{"compound": "trigonal NaAgCeCl6", "space_group": "P-31c", "method": "r2SCAN+rVV10", "minimum cerium–chlorine bond distance d_min [angstrom]": 2.64, "minimum silver–chlorine bond distance d_min [angstrom]": 2.72, "minimum sodium–chlorine bond distance d_min [angstrom]": 2.77}
{"compound": "amorphous Si71P19Sr10 oxide", "method": "r2SCAN", "remark": "a learned potential made the glass", "DC dielectric constant": 4.825}
{"compound": "thallium/indium arsenide (100) stack", "method": "r2SCAN", "specific interfacial energy [J/m²]": 0.56}
{"compound": "lead sulfide (111) (Fm-3m) deposited on indium phosphide (111)B (F-43m), lattice match 3", "method": "r2SCAN+rVV10", "work of separation per unit area [J/m²]": 1.02, "d_min (film–substrate) [angstrom]": 2.65, "potential step due to the interface dipole [eV]": -0.914}